First-principles data

| crystal | space group | method | result |
|---|---|---|---|
| Ba2Zn2GaGe | P-6m2 | DFT (r2SCAN) | unit cell volume (6 atoms) 169.3 Å³ |
| LaIrAuSn2 | No. 129 | DFT (r2SCAN) | volume of the unit cell (Z = 2) 231.5 Å³ |